Task: estimate the TM result for BaSn2Te3 (space group P-3m1).
Answer: volume of the conventional unit cell 209.9 Å³ and number of atoms in the cell 6

Task: estimate the DFT-PBEsol result for Cs₄RbAuO₂S (space group P4/mmm).
Answer: unit cell volume (9 atoms) 311.9 Å³